Computed values

[PBE0] monoclinic hafnium(IV) oxide in P21/c, #14, nearest-neighbor Lu(Hf)–Al(Hf) pair: pairing energy for (Al(Hf)-Lu(Hf))[-2] from Al(Hf)[-1] + Lu(Hf)[-1] (positive if bound) = 0.01 eV
[r²SCAN+U] monoclinic TmFe2O4 in C2/m, #12: V/N = 12.3 Å³ per atom
[HSE06] Al4SbAs3 in P-43m, Mg on Al's site (remark: further charges may be stable): charge-state transition level (-1/0) referenced to the VBM = 0.08 eV, charge-state transition level (-1/0) under the CBM = 1.28 eV
[r2SCAN] trigonal RbAgIn2O4 in P-3m1, #164, elements: metals: formation energy of the most stable exchange antisite pair = 1.40 eV
[PBEsol] cubic HfRh3B in Pm-3m, #221, (110) surface: WF = 4.21 eV
[r2SCAN] orthorhombic Sc4CSe2 in Cmmm, #65: σ_abs/V for a small spherical nanoparticle in water at λ = 400–700 nm = 18 μm²/μm³, σ_abs/V for a small spherical nanoparticle in water at λ = 700–1350 nm = 12 μm²/μm³
[r²SCAN+rVV10] monoclinic CsLiHfSe3 in P21/m, #11: hull distance = 1 meV atom⁻¹, cohesion energy = 4.44 eV atom⁻¹, ρ_calc = 5.48 g/cm^3, ΔEf with SOC = -1.572 eV atom⁻¹
[r²SCAN+U] monoclinic TlCo(SO4)2 in C2/m, #12: magnetization M = 0.00 Bohr magnetons per atom